Calculated properties

When monoclinic NaVS$_2$ (C2/m) is calculated with MACE-MPA-0 (machine-learned potential), the volume of the unit cell is 144.0 Å³ and the number of formula units Z is 2.

When orthorhombic VNiB$_3$ (Cmcm) is calculated with r²SCAN, the volume of the conventional unit cell (Z = 4) is 156.6 Å³ and the volume per atom is 7.830 Å³.

We ran OFR2 on MnCo2Ge (Fm-3m) and found that its volume of the unit cell is 181.0 Å³ and its number of formula units Z is 4.

We ran HSE on hexagonal HgIF (P-6m2) and found that its unit-cell volume is 83.10 Å³ and its number of formula units Z is 1.

We ran HSE on tetragonal W$_2$CuPt (P4/mmm) and found that its unit-cell volume is 58.09 Å³ and its number of atoms in the cell is 4.

We ran GGA-PBEsol on rhombohedral SnC (R-3m) and found that its unit cell volume (hexagonal axes, 12 atoms) is 197.2 Å³.

We ran r2SCAN+rVV10 on triclinic MoNSeO$_7$ (P1) and found that its unit cell volume (Z = 2) is 294.4 Å³.

We ran PET-OMAD-S (machine-learned potential) on tetragonal MgHfN$_2$ (I4$_1$/amd) and found that its conventional cell volume (16 atoms) is 176.1 Å³.

When cubic Ca$_6$ZrSe$_8$ (Fm-3m) is calculated with PBEsol0, the unit-cell volume is 1589 Å³ and the number of formula units Z is 4.

We ran GGA-PBEsol on tetragonal Pb$_2$Rh (I4/mcm) and found that its unit cell volume is 259.4 Å³ and its number of atoms in the cell is 12.

We ran PET-MAD-S 1.6 (machine-learned potential) on trigonal ZnSiSb$_2$ (P3m1) and found that its unit cell volume is 111.2 Å³ and its number of atoms in the cell is 4.

We ran r²SCAN on hexagonal RuRh$_2$B$_3$ (P6$_3$/mmc) and found that its unit cell volume is 121.7 Å³ and its number of formula units Z is 2.

When hexagonal Ra$_6$Pt$_2$TlBi (P-6) is calculated with r2SCAN+rVV10, the unit cell volume is 407.5 Å³ and the number of formula units Z is 1.

When monoclinic Ge$_2$Si$_5$C (Pm) is calculated with PET-MAD-S 1.6 (machine-learned potential), the unit cell volume is 143.7 Å³, the number of atoms in the cell is 8 and the volume per atom is 17.97 Å³.

When orthorhombic OsSb$_2$ (Pnnm) is calculated with r²SCAN, the unit-cell volume (Z = 2) is 130.0 Å³.

When orthorhombic RbYbBr$_3$ (Pnma) is calculated with r²SCAN, the volume of the conventional unit cell (20 atoms) is 702.0 Å³.

When rhombohedral LaNi$_2$TaO$_6$ (R3) is calculated with r²SCAN, the cell volume (hexagonal axes, 30 atoms) is 352.1 Å³.

When trigonal AgCuTi$_2$ (P3m1) is calculated with GGA-PBEsol, the volume of the conventional unit cell (4 atoms) is 62.11 Å³ and the volume per atom is 15.53 Å³.

We ran r²SCAN on tetragonal Y$_2$PdAg (P4/mmm) and found that its unit cell volume is 90.46 Å³ and its number of atoms in the cell is 4.

When trigonal Mn$_2$Ga$_2$Se$_5$ (P-3m1) is calculated with LDA (remark: not the ground state), the unit cell volume (Z = 1) is 185.9 Å³ and the volume per atom is 20.65 Å³.

When rhombohedral AlAg (R-3m) is calculated with GGA-PBEsol, the volume of the conventional unit cell (hexagonal axes, 6 atoms) is 99.08 Å³.

We ran HSE on orthorhombic Au$_7$Cu (Fmmm) and found that its unit-cell volume is 543.1 Å³, its number of formula units Z is 4 and its volume per atom is 16.97 Å³.

When monoclinic SrCaLa$_2$Ag$_2$Se$_6$ (Pm) is calculated with MACE-MPA-0 (machine-learned potential), the unit-cell volume is 331.1 Å³ and the number of formula units Z is 1.

We ran LDA on tetragonal CdO (P4/nmm) and found that its unit-cell volume is 50.19 Å³ and its number of atoms in the cell is 4.